At the HSE level, trigonal Cu2FeIrO4 (P-3m1) shows a highest Fe on-site moment magnitude within atom-centered spheres of 4.07 μ_B. At the PBE0 level, monoclinic GeSSe (Cc) shows a calculated band gap of 3.83 eV. According to r²SCAN+U, tetragonal CaFeSnF6 (P42nm) has a minimum iron–fluorine bond distance d_min of 1.97 Å, a minimum tin–fluorine bond distance d_min of 2.20 Å and a minimum calcium–fluorine bond distance d_min of 2.26 Å. According to HSE, rhombohedral ScCm(BO3)2 (R-3) has a calculated band gap of 5.99 eV. At the r²SCAN+rVV10 level, monoclinic EuGeBr4 (C2) shows an average Bader volume of Eu of 21.3 Å^3, an average Bader volume of Ge of 19.1 Å^3 and an average Bader volume of Br of 38.9 Å^3. According to r²SCAN with HSE06 band edges, O vacancy in Li2TaNbO6 (P4mm) (site 1a at 0 0 0.71, in the growth that favours it most) (remark: further charges may be stable; The perfect crystal gains by a distortion that a defect or a carrier set off in another calculation, so it is probably unstable at 0 K, and these numbers are for the undistorted form) has an E_form at the VBM (q = +2) of -5.55 eV, an E_form at the VBM (q = +1) of -2.05 eV and an E_form at the VBM (q = 0) of 1.49 eV. According to PBE0, the complex formed by a Cu interstitial and Mg on the Al site in α-Al2O3 (R-3c) (remark: the host may rearrange around Mg_Al–Cu_i(-2); Mg_Al–Cu_i can rearrange into a lower defect) has a (0/2-) thermodynamic transition level above the valence band edge of 7.99 eV. According to r²SCAN+rVV10 shifted to the HSE06 gap, Ce(HPO3)2 (P-3m1) has a n∞ of 1.79, an ε_inf of 3.19, a refractive index at a wavelength of 589 nm of 1.85, a zero-frequency electronic birefringence Δn(0) of 0.117, a Δn at 589 nm of 0.142 and an Abbe number (νd) of 15. According to HSE, orthorhombic Hf2NbRh6Zn3 (Immm) has a volume per atom of 14.9 A^3/atom. According to r²SCAN+rVV10, Fm-3m ZrO2(111) on Fm-3m PbSe(100) has an interface separation energy of 0.469 J/m², a minimum distance across the interface d_min of 2.60 Å and an interface dipole Δ of 0.311 eV. At the r²SCAN+U level, triclinic Gd2V2O7 (P-1) shows a Gd 5d electron count per atom (filled states) of 1.1, a gadolinium 5d band centre (filled states only, valence band top at zero) of -4.96 eV, a Gd 4f electron count per atom (filled states) of 7.1, a gadolinium 4f band centre (filled states only, valence band top at zero) of -4.64 eV, a V 3d electron count per atom (filled states) of 3.0 and a vanadium 3d band centre (filled states only, valence band top at zero) of -4.17 eV. At the r²SCAN+rVV10 level, the (110) surface plane of cubic Na3SbSe4 shows a surface ionization potential (IP) of 4.70 eV. At the r²SCAN+rVV10 level, monoclinic Rb2PaPu2S6 (C2/m) shows a calculated minimum direct energy gap of 0.16 eV and a calculated band-gap energy (incl. SOC) of 0.12 eV. At the r²SCAN level, TaCo6Ti5 (Cmmm) shows a crystallographic density Dx of 7.919 g/cm^3, a mean nearest-neighbour distance of 2.588 Å, an a of 4.243 Å, a cell parameter along the b axis of 12.73 Å, a c lattice constant of 6.008 Å and an average distance from the Ta site to its 14 nearest neighbors of 2.781 Å. At the TM level, CsAgC2 (P42/mmc) shows a calculated smallest valence-to-conduction band gap at the same k-point of 2.333 eV. At the r²SCAN level, monoclinic Mg2ZnCdTe4 (Pm) (biaxially strained by +2.4% in the (001) plane) (remark: without LO-TO splitting) shows a highest phonon wavenumber at q = 0 (without LO–TO splitting) of 250 1/cm. At the PBEsol+DMFT at 600 K with a fixed double counting level, orthorhombic TaWMn4Al4Si8 (Cmmm) (double counting: fixed, bands: pbesol, kelvin: 600) shows a magnetic-ion share of the DMFT DOS at the gap edge where that share is smaller (0 if gapless or if a wide band sets the gap) of 0.00 %. According to r²SCAN, tetragonal SrIrGeSi2 (I4mm) has a ρλ figure of merit along the worst transport axis of 20.8 ×10⁻¹⁶ Ω m². According to LDA, In2Pb5 (R-3m) has a DOS within ~0.2 eV of EF of 0.506 states/eV per atom. According to HSE, trigonal Al3NPSb (P3m1) (remark: doubtful) has a DOS within ~0.2 eV of EF of 0.222 states/eV per atom. According to GGA-PBEsol, Ca3Zn3BiAs2H3 (R3) has a volume per atom of 17.6 A^3/atom. At the OFR2 level, tetragonal K4Zn4As2BiSb (I4mm) (remark: doubtful: it includes the strain energy of another functional's geometry) shows an E_form of -0.40 eV per atom. At the r²SCAN level, hexagonal HfPtAl (P-62c) shows a Hf 5d electron count per atom (filled states) of 3.0, an occupied Hf 5d band centre relative to EF of -2.87 eV, a Pt 5d electron count per atom (filled states) of 8.8, an occupied Pt 5d band centre relative to EF of -4.37 eV, an Al 3p electron count per atom (filled states) of 2.4 and an occupied Al 3p band centre relative to EF of -3.40 eV. According to r²SCAN, Nb3Ru2 (P4/mmm) has a logarithmic derivative of the magnetic moment with respect to volume of 5.85.